{"formula": "tetragonal Li2I3BrF2", "sg": "I4mm, tetragonal", "xc": "r2SCAN", "unit cell volume [Å³]": 451.8, "number of atoms in the cell": 16, "volume per atom [Å³]": 28.24}
{"formula": "Li2SiO3", "sg": "Cmc21", "xc": "r2SCAN", "conventional cell volume [Å³]": 232.8, "number of formula units Z": 4}
{"formula": "orthorhombic calcium tin sulfide (Ca2SnS4)", "sg": "Cmmm, orthorhombic", "xc": "r2SCAN+rVV10", "cell volume [Å³]": 348.6, "number of formula units Z": 2}
{"formula": "KInCr2F10", "sg": "Pmma", "xc": "PBE+U", "volume of the conventional unit cell (Z = 2) [Å³]": 382.5, "volume per atom [Å³]": 13.66}
{"formula": "hexagonal MoPI", "sg": "P6_3mc, hexagonal", "xc": "r2SCAN+D3(BJ)", "unit cell volume [Å³]": 124.7, "number of formula units Z": 2}
{"formula": "monoclinic Tl3LaSb2Se6", "sg": "C2/m, monoclinic", "xc": "r2SCAN+rVV10", "volume of the unit cell [Å³]": 705.4, "number of atoms in the cell": 24}
{"formula": "modified-fluorite RuO2", "xc": "r2SCAN", "unit-cell volume [Å³]": 113.9, "number of formula units Z": 4, "volume per atom [Å³]": 9.490}
{"formula": "orthorhombic CdHg4SSe4", "sg": "Imm2, orthorhombic", "xc": "Stillinger-Weber (force field)", "unit-cell volume [Å³]": 548.3, "number of formula units Z": 2, "volume per atom [Å³]": 27.42}
{"formula": "orthorhombic titanium ruthenium silicide (TiRuSi)", "sg": "Pnma, orthorhombic", "xc": "mBEEF", "unit cell volume (Z = 4) [Å³]": 170.5}
{"formula": "trigonal In2SbP", "sg": "P3m1, trigonal", "xc": "PBE", "cell volume V [Å³]": 125.1, "number of formula units Z": 1}
{"formula": "SrMnSb2", "sg": "P4/nmm", "xc": "PBEsol", "remark": "not the ground state", "unit cell volume [Å³]": 209.1, "number of formula units Z": 2}
{"formula": "Mg3As2P4", "sg": "P-43m", "xc": "r2SCAN", "cell volume [Å³]": 201.3, "number of formula units Z": 1}